Computed values

crystal, symmetry, theory, remark, result
cubic RhY2, "Fm-3m, #225", DFT-r2SCAN, -, magnetic moment 0.00 μB per formula unit
tetragonal Sn4Ta5, "P4/m, #83", DFT-r2SCAN, -, total spin moment 0.00 μB per formula unit
orthorhombic AuKO, "Imma, #74", DFT-HSE06, -, total spin moment per formula unit 0.00 μB
γ-Ni31Si12, -, rVV10, -, total magnetic moment 0.00 μB per formula unit
tetragonal Cs2MnF4 (cesium tetrafluoromanganate(II)), "I4/mmm, #139", r2SCAN+rVV10, not the ground state, net magnetic moment per formula unit 5.00 μB
tetragonal ZnY2SrO5, "P4/ncc, #130", r2SCAN+rVV10, -, magnetic moment per formula unit 0.00 μB
triclinic V6Fe5MgO24, "P-1, #2", r2SCAN+U, the magnetic order is undecided, total spin moment 4.00 μB per formula unit
orthorhombic BiAlHf3N2, "Pmma, #51", DFT-r2SCAN, -, magnetic moment 0.00 μB/formula unit
Ca2As2O7, C2/c, DFT-r2SCAN, -, magnetic moment 0.00 μB per formula unit
rhombohedral ZrHgO3, "R-3c, #167", DFT-r2SCAN, -, magnetic moment per formula unit 0.00 μB
cubic ZnCuSb, "F-43m, #216", DFT-HSE06, -, net moment 0.00 μB per formula unit
orthorhombic ThN2Br2, "Immm, #71", rev-vdW-DF2, -, net moment 0.00 μB per formula unit
orthorhombic IrHfPtO6, "Pmn21, #31", DFT-r2SCAN, the magnetic order is undecided, net moment per formula unit 0.17 μB
triclinic TaLiTeO6, "P-1, #2", DFT-r2SCAN, -, magnetic moment 0.00 μB/formula unit
ZrRu2N3, P4/mmm, r2SCAN+SOC, another spin order may be lower, net moment 1.82 μB per formula unit
orthorhombic Mn3Si (trimanganese silicide), "Pmmn, #59", DFT-r2SCAN, -, net magnetic moment per formula unit 5.30 μB
Re3CN, R-3m, DFT-r2SCAN, -, net magnetic moment per formula unit 0.00 μB
tetragonal Al2Ir3Mn, "P4/mmm, #123", DFT-PBEsol, not the ground state, total magnetic moment 4.22 μB per formula unit
Na3AgAu2Se3, P21/m, r2SCANh, -, magnetic moment 0.00 μB/formula unit
rhombohedral AgRhF6, "R-3, #148", DFT-PBEsol, -, net magnetic moment 1.99 μB/formula unit
hexagonal Mn2NaTe3, "P63/mmc, #194", DFT-r2SCAN, the magnetic order is undecided, magnetic moment 9.0 μB/formula unit
Sr2Y2Se5, Pnnm, DFT-r2SCAN, -, net moment 0.00 μB per formula unit
CsPd4As2, R-3m, DFT-r2SCAN, -, magnetic moment 0.00 μB/formula unit
rhombohedral molybdenum disulphide, -, HSE06+D3, -, net magnetic moment per formula unit 0.00 μB